DFT results

compound & space group & case & functional & result & expt. \\
\hline
In$_2$Ba$_4$Te$_2$S$_5$(100) surface & P4/mbm & top layer Te, then BaS$_2$, from the bulk band edges & HSE06 & VBM depth below vacuum 5.35 eV & - \\
cubic barium stannate & - & geometry: r2SCAN & LAK & theoretical energy gap 2.09 eV & band gap 3.1 eV (perovskite) \\